According to r²SCAN with HSE06 band edges, interstitial S in CuNiSbS3 in P212121 (in the growth that favours it most) (remark: further charges may be stable) has an E_form (E_F at midgap) of 2.10 eV.
At the r²SCAN with HSE06 band edges level, an As-site vacancy (V_As) in BeZnSi2As4 in #82 (at the defect's most favorable μ limit) shows an E_form (E_F at midgap) of 2.47 eV.
At the r²SCAN with HSE06 band edges level, interstitial Al in Lu3AlO6 in Cmc21 (in the growth that favours it most) shows an E_form (E_F at midgap) of 2.46 eV.
At the r²SCAN with HSE06 band edges level, a Li interstitial defect (Li_i) in 15R-silicon carbide in #160 (at the defect's most favorable μ limit) shows an E_form (E_F at midgap) of 1.29 eV.